{"compound": "mercury zinc beryllium telluride HgZn₄BeTe₆", "space_group": "Cm", "method": "r²SCAN+rVV10", "E_b (hydrogenic acceptor) [meV]": 57.9, "effective acceptor Bohr radius a_A [Å]": 11.3, "hydrogenic donor ionization energy E_D [meV]": 15.6, "hydrogenic donor radius [Å]": 42.3, "static relative permittivity ε_r screening a point charge": 10.9}
{"compound": "Y₄Mg₃Cu₂ intermetallic", "space_group": "C2/m", "method": "r2SCAN", "real part of the dielectric constant at a wavelength of 633 nm": -4.6, "optical dielectric constant (imaginary part, 633 nm)": 16}
{"compound": "C23H16", "space_group": "P21", "method": "r²SCAN+rVV10", "mean atoms-in-molecules (AIM) charge on C [e]": -0.04, "mean atoms-in-molecules (AIM) charge on H [e]": 0.05}
{"compound": "thallium strontium tantalum oxide Tl₂SrTa₂O₇", "space_group": "C2/m", "method": "r²SCAN+rVV10", "E(VB) − E(VB−1) [eV]": 0.14}
{"compound": "Al₂Ag₂Te₃Se", "space_group": "C2", "system": "missing Te atom (v_Te), 2a position with (x, y, z) = (0, 0.71, 0)", "method": "DD-RSH-CAM", "ε(+2/0) − E_v [eV]": 0.77, "E_c − ε(+2/0) [eV]": 1.70, "ε(0/−1) − E_v [eV]": 1.48, "E_c − ε(0/−1) [eV]": 1.00, "ε(−1/−2) − E_v [eV]": 1.89, "E_c − ε(−1/−2) [eV]": 0.58}
{"compound": "film of bismuth on boron arsenide (001)", "method": "r²SCAN with HSE06 band edges", "remark": "this method failed a lab check: a barrier's change between two contacts on one III–V crystal; this method failed a lab check: a barrier's change between two nitrides or other such compounds on Si or Ge", "Φ_Bn [eV]": 1.31, "Φ_Bp [eV]": 0.45}
{"compound": "bismuth nickel oxide", "space_group": "P1̄", "system": "evaluated at temperature T = 600 K", "method": "r²SCAN+U", "lattice thermal conductivity along the a axis within a single 100 nm grain [W m⁻¹ K⁻¹]": 1.6, "intragrain lattice thermal conductivity along b for a grain size of 100 nm [W m⁻¹ K⁻¹]": 1.5, "grain-interior phonon thermal conductivity parallel to c at 100 nm grain size [W m⁻¹ K⁻¹]": 1.4}
{"compound": "magnesium cadmium telluride MgCdTe₂", "space_group": "I4̄2d", "system": "Al substituting for Mg (Al_Mg), at the defect's most favorable μ limit", "method": "r²SCAN+rVV10 with HSE06 band edges", "energy of defect formation with the Fermi level at the gap centre [eV]": 0.00}
{"compound": "AuIn intermetallic", "space_group": "P6₃/mmc", "method": "vdW-DF2", "remark": "doubtful: it relaxed to a cell whose proportions differ from the given one's by over 8%", "electronic DOS in a window of about ±0.2 eV centered on the Fermi energy [states/eV per atom]": 0.446, "mean Fermi velocity ⟨v_F⟩ [10⁵ m/s]": 8.088}
{"compound": "La₆As₂TeSe₃", "space_group": "C2/m", "method": "r²SCAN+rVV10", "ε″ (interband, 3 eV)": 4.4, "ε″ (interband, 5 eV)": 8.4}
{"compound": "MoW₄Cu₅Sr₁₀O₃₀", "space_group": "I4/m", "method": "r²SCAN+U", "electric field gradient V_zz at Mo [×10²¹ V/m²]": -3.11, "η_Q(Mo)": 0.14, "Mo quadrupolar coupling constant C_Q (absolute value) [MHz]": 1.65, "highest pure quadrupole resonance frequency of molybdenum [MHz]": 0.494}
{"compound": "zirconium vanadium aluminum nitride Zr₂VAlN", "space_group": "P4/mmm", "method": "r2SCAN", "volume [Å^3/atom]": 15.8}
{"compound": "TmCsSiS₄", "space_group": "P2₁2₁2₁", "method": "r²SCAN and r²SCAN+rVV10", "remark": "signs depend on the cell's orientation", "r52 (ionic) [pm/V]": 0.55, "r63 (ionic) [pm/V]": 0.17, "r41 (ionic) [pm/V]": 0.05}
{"compound": "IrCeSiH", "space_group": "P4/nmm", "method": "r2SCAN", "volume [Å^3/atom]": 16.0}
{"compound": "iron disilicide", "space_group": "C2/m", "method": "PBEsol+SOC", "remark": "doubtful: it includes the strain energy of another functional's geometry", "total energy with respect to the Cmce structure [meV/atom]": 78.49}
{"compound": "copper gold germanide Cu₆Au₅Ge", "space_group": "Immm", "method": "r2SCAN", "ε″ (interband, 3 eV)": 7.4, "ε″ (interband, 5 eV)": 5.9}
{"compound": "BiCuOSe", "space_group": "P4/nmm", "method": "r2SCAN", "electric field gradient V_zz at Bi [×10²¹ V/m²]": -9.43, "η_Q(Bi)": 0.00, "Bi quadrupolar coupling constant C_Q (absolute value) [MHz]": 96.3, "highest pure quadrupole resonance frequency of bismuth [MHz]": 16.0, "electric field gradient V_zz at Cu [×10²¹ V/m²]": -0.87, "η_Q(Cu)": 0.00}
{"compound": "C₁₂H₁₄Cl₂O₄", "space_group": "C2/c", "method": "r²SCAN+rVV10", "energy above the convex hull [meV/atom]": 267, "cohesive energy per atom [eV/atom]": 4.63, "crystal density [g/cm^3]": 1.51}
{"compound": "YNi5P2", "space_group": "Immm", "method": "r2SCAN", "lightness in the CIE L*a*b* color space": 76, "CIELAB a*": 1, "CIELAB b* (+ yellow, − blue)": 8, "metric chroma C*_ab": 8}
{"compound": "V₂SiO₄", "space_group": "Fd3̄m", "system": "(111) slab", "method": "r²SCAN+U", "γ_surf [J/m²]": 2.08}
{"compound": "TaPtSi", "space_group": "Cmcm", "method": "PBEsol", "electronic DOS in a window of about ±0.2 eV centered on the Fermi energy [states/eV per atom]": 0.578, "Voigt–Reuss–Hill shear modulus [GPa]": 94.96, "VRH Young's modulus [GPa]": 252.1, "total energy with respect to the Pnma structure [meV/atom]": 175.4, "Poisson's ratio ν_H in the Hill approximation": 0.328, "polycrystalline longitudinal sound velocity [km/s]": 4.995}
{"compound": "lead titanium oxide Pb₉Ti₅O₂₈", "space_group": "P1̄", "method": "r²SCAN+U+rVV10", "G [GPa]": 63, "elastic modulus [GPa]": 168}
{"compound": "TaNb2MoCo2", "space_group": "Fmm2", "method": "r2SCAN", "remark": "metallic, and in good metals electrons carry most of the heat", "electronic thermal conductivity from the Wiedemann–Franz law at 300 K [W m⁻¹ K⁻¹]": 12, "bulk modulus divided by modulus of rigidity": 2.78, "speed of longitudinal sound waves [km/s]": 5.67, "shear sound velocity [km/s]": 2.80, "mean sound velocity v_m [km/s]": 3.14, "Debye temperature θ_D [K]": 380, "κ_L,min [W m⁻¹ K⁻¹]": 1.0}
{"compound": "CsPO2", "space_group": "P3121", "method": "PBEsol", "hole effective mass m_h* harmonically averaged over directions [m_0]": 1.194, "Voigt–Reuss–Hill shear modulus [GPa]": 8.85, "VRH Young's modulus [GPa]": 22.01, "C11 [GPa]": 27.11, "C12 [GPa]": 9.87}